PBEsol predicts that the Ga_Ge defect in Nb2BGe (P63/mmc) (1 out of 8) (remark: doubtful) has an energy of substitution of 0.28 eV.
r2SCAN gives substitutional vanadium on the Mn site (site 1 of 3) in intermetallic MnGa (R-3m) (1 out of 13) (remark: doubtful) an energy of substitution of -0.79 eV.
r²SCAN+SOC predicts that the Mg_V defect in V (Im-3m) (1 out of 32) has an energy of substitution of 1.43 eV.
HSE06 gives the Sn_Sb defect (site 1 of 2) in Ca8BiSb5 (calcium bismuth antimonide) (I-4) (1 out of 10) (remark: doubtful: it includes the strain energy of another functional's geometry) an energy of substitution of 1.29 eV.
HSE06 gives the Sb_Sn defect in intermetallic HfCuSn (I4/mmm) (1 out of 10) an energy of substitution of -0.44 eV.
PET-OMat-S (machine-learned potential) gives Cu substituting for Au (11-fold site) in CoAu2In2 (P3m1) (1 in 12) an energy of substitution of 0.33 eV.
HSE06 gives Hg substituting for In (site 1 of 4) in In4Al3PAs6 (R3m) (1 in 12) (remark: doubtful: it includes the strain energy of another functional's geometry) an energy of substitution of 1.60 eV.
HSE06 predicts that the S_Se defect (site 1 of 2) in a sheet of Sb2Se3 (1 out of 18) (remark: doubtful: it includes the strain energy of another functional's geometry) has an energy of substitution of -0.01 eV.
r²SCAN+SOC predicts that the Sb_Sn defect in intermetallic Mg2CoSn (P63/mmc) (1 out of 8) (remark: doubtful: it includes the strain energy of another functional's geometry) has an energy of substitution of -0.53 eV.
PBEsol gives the N_C defect in Ge3SiC (C2/m) (1 out of 6) an energy of substitution of -0.95 eV.
PBEsol gives the Au_Pd defect (site 2 of 3) in La2Pd4AgSi3 (lanthanum palladium silver silicide) (P-4m2) (1 out of 16) an energy of substitution of 0.57 eV.
PBEsol predicts that Se substituting for Bi in RbGaBiH (P3m1) (1 in 9) (remark: doubtful) has an energy of substitution of -0.73 eV.
r²SCAN-L gives Hf substituting for Cu (site 1 of 2) in Cu2ZnSnS4 (I-4) (1 in 8) (remark: doubtful: it includes the strain energy of another functional's geometry) an energy of substitution of -0.03 eV.
r²SCAN+rVV10 gives the Mg_Si defect (site 3 of 5) in ordered Si0.5Ge0.5 (Pmm2) (1 out of 16) an energy of substitution of 1.76 eV.
PET-OMat-S (machine-learned potential) predicts that the Pd_Ti defect in hcp Ti (1 out of 36) has an energy of substitution of -0.85 eV.
r2SCAN predicts that In substituting for Sn in NbNi2Sn (Fm-3m) (1 in 8) (remark: doubtful) has an energy of substitution of -0.24 eV.
r²SCAN+D3(BJ)+SOC gives the Br_Te defect (next to 1 Ac, 3 Na and 2 Sb) in Na2AcSbTe4 (P2/m) (1 out of 16) (remark: doubtful: it includes the strain energy of another functional's geometry) an energy of substitution of -0.88 eV.
r2SCAN gives the Li_Zn defect in ordered Mg2.5Zn0.5Ga (P63/mmc) (1 out of 6) (remark: doubtful) an energy of substitution of 0.06 eV.
PBEsol gives Sb substituting for Te (site 2 of 4) in Pb5SnTe6 (P2/m) (1 in 12) an energy of substitution of 1.05 eV.
HSE06 predicts that the Ga_Hg defect in Hg2As3Br (C2/c) (1 out of 12) (remark: doubtful: it includes the strain energy of another functional's geometry) has an energy of substitution of 0.25 eV.
HSE06 gives the Se_P defect (next to 3 Hf and 3 Zr) in ordered Hf0.25Zr0.75Sb0.5P0.5 (P3m1) (1 out of 8) an energy of substitution of 0.74 eV.
HSE06 predicts that the Ta_Ca defect (16-fold site) in intermetallic Ca3Pt2Ga9 (C2/m) (1 out of 6) has an energy of substitution of 3.21 eV.
BEEF-vdW gives the Mg_Ba defect (20-fold site) in orthorhombic Ba2SiO4 (Pnma) (1 out of 8) an energy of substitution of 2.20 eV.
LDA predicts that the Pb_Mo defect in tetragonal MoGe2 (1 out of 9) (remark: doubtful: it includes the strain energy of another functional's geometry) has an energy of substitution of 4.85 eV.